Computed values

orthorhombic strontium hafnate in Pnma, $\mathrm{O_{i}}$ center by HSE → ε(+1/+2) − E$_v$ 0.57 eV, E$_c$ − ε(+1/+2) 5.29 eV, ε(0/+1) − E$_v$ 0.58 eV, E$_c$ − ε(0/+1) 5.28 eV, ε(−2/0) − E$_v$ 2.84 eV, E$_c$ − ε(−2/0) 3.02 eV
hexagonal KLaO$_2$ in P6$_3$/mmc, $\mathrm{Ca_{K}}$ center, substitution level 1/8 by r²SCAN → lattice constant a 3.694 Å, cell length c 12.30 Å, average nearest-neighbor distance at the 6-coordinate dopant site 2.584 Å, relative change in mean atomic volume -2.659 %
Sr2RhAgC in P4/mmm by r²SCAN → electric field gradient V$_{zz}$ at Ag -1.16 ×10²¹ V/m², Ag quadrupolar asymmetry parameter η$_Q$ 0.00, electric field gradient V$_{zz}$ at C -5.26 ×10²¹ V/m², C quadrupolar asymmetry parameter η$_Q$ 0.00
monoclinic lead arsenite in P2$_1$/c by r²SCAN → vibrational free energy at 50 K 58 meV per atom, vibrational free energy at 100 K 54 meV per atom, vibrational free energy at 200 K 39 meV per atom, vibrational free energy at 298 K 16 meV per atom, vibrational free energy at 600 K -93 meV per atom, vibrational free energy at 1000 K -294 meV per atom
Ni2Fe3P6TeO24 in R3 by HSE → calculated bandgap 1.4 eV
InGaP$_2$(100) [zincblende (110)] on a Ca$_3$SiO(100) substrate by r2SCAN+rVV10 → ideal work of separation 1.49 J/m2, shortest interatomic distance across the interface 2.50 Å
stannite Cu2CdSnS4 in I-42m, +2.4% uniaxial strain along [001] by r²SCAN → lattice constant a 5.531 Å, cell length c 11.14 Å, density 4.739 g cm⁻³, average nearest-neighbour interatomic distance 2.360 Å, minimum first-shell distance around Cu 2.315 Å, longest Cu bond length in the first coordination shell 2.315 Å [experiment: unstrained Cu2CdSnS4 (I-42m): a = 5.586 Å (298 K); unstrained Cu2CdSnS4 (tetragonal, I-42m): density 4.75 g/cm³ (experimental)]
cubic Hf$_6$SnBi in Pm-3 by r²SCAN → n(Bi 6s) per atom summed over filled states 1.5, centre of gravity of the occupied Bi 6s states with respect to the Fermi energy -12.19 eV, n(Bi 6p) per atom summed over filled states 3.5, centre of gravity of the occupied Bi 6p states with respect to the Fermi energy -4.10 eV
hexagonal lanthanum oxide in P-3m1, ($\mathrm{H_{i}}$–$\mathrm{V_{La}}$) defect complex by HSE → pairing energy ($\mathrm{V_{La}}$[−3] + $\mathrm{H_{i}}$[+1] -> ($\mathrm{V_{La}}$–$\mathrm{H_{i}}$)[−2], positive = bound) 1.38 eV, pairing energy ($\mathrm{V_{La}}$[−3] + $\mathrm{H_{i}}$[−1] -> ($\mathrm{V_{La}}$–$\mathrm{H_{i}}$)[−4], positive = bound) -0.17 eV
θ-alumina, ($\mathrm{H_{i}}$–$\mathrm{V_{O}}$) defect complex by PBE0 → pairing energy ($\mathrm{V_{O}}$[+2] + $\mathrm{H_{i}}$[+1] -> ($\mathrm{V_{O}}$–$\mathrm{H_{i}}$)[+3], positive = bound) -0.61 eV, pairing energy ($\mathrm{V_{O}}$[0] + $\mathrm{H_{i}}$[−1] -> ($\mathrm{V_{O}}$–$\mathrm{H_{i}}$)[−1], positive = bound) 0.03 eV
orthorhombic ScFe$_2$BC in Cmcm by r²SCAN → density of states at the Fermi level 0.34 per eV per atom
monoclinic Sn$_2$GeSiO$_8$ in C2/m by PET-MAD-S 1.6 (machine-learned potential) → arithmetic mean of the Voigt and Reuss shear moduli 126.4 GPa, VRH Young's modulus 321.9 GPa, ν (Hill average) 0.273, longitudinal wave velocity of the polycrystalline aggregate 8.030 km s⁻¹, S-wave velocity of the polycrystalline material 4.487 km s⁻¹, Debye temperature (elastic) 684.1 K
orthorhombic NbMnNiIr in Pmmm by r²SCAN → Nb local moment -0.49 μB, Mn local moment 3.24 μB, Ni local moment 0.14 μB, Ir local moment 0.11 μB
hexagonal Cs$_4$K$_2$BiP in P-6m2 by r2SCAN+rVV10 → average Cs Bader charge 0.61 e, average K Bader charge 0.70 e, average Bi Bader charge -1.88 e, average P Bader charge -1.96 e
tetragonal CaZrSb in P4/nmm by r2SCAN+rVV10 → maximum ρλ over the transport axes 792 ×10⁻¹⁶ Ω m²
orthorhombic Ac$_2$Hg$_2$Sn$_3$ in Cmmm by r²SCAN → formation enthalpy -0.5 eV atom⁻¹